Simulation summary

[r2SCAN+U+rVV10] KCdCo2Br8 in P1, No. 1: total spin moment per formula unit = 6.0 μB
[r²SCAN] Ba2LaCu2CoO7 in Pmmm, No. 47: total magnetic moment = 0.00 μB/formula unit
[r²SCAN] Gd4Mg2Cu3 in Cmmm, No. 65: total magnetic moment = 0.02 μB per formula unit
[HSE06] Fe4IrRhSi2 in P-4m2, No. 115 (remark: another spin order may be lower): net moment per formula unit = 10.63 μB
[r²SCAN] CeScN2 in R-3m: total magnetic moment = 0.00 μB/formula unit
[HSE06] Li2BeSiS4 in I-42m, No. 121: net magnetic moment = 0.00 μB/formula unit
[AM05] ferrous orthosilicate in Pnma, No. 62 (remark: in its own antiferromagnetic order): net moment per formula unit = 0.00 μB
[r²SCAN] LiGa2Te2Cl3 in Imm2, No. 44: net magnetic moment = 0.00 μB/formula unit
[LDA+SOC] CdMoF6 in R-3, No. 148: magnetic moment = 1.99 μB per formula unit
[GGA-PBEsol] LaPd5 in P6/mmm: net magnetic moment = 0.00 μB/formula unit
[r²SCAN] NaMnV2S6 in C2/m, No. 12: total spin moment = 0.00 μB per formula unit
[GGA-PBEsol] SrCuP in P63/mmc: magnetic moment = 0.00 μB per formula unit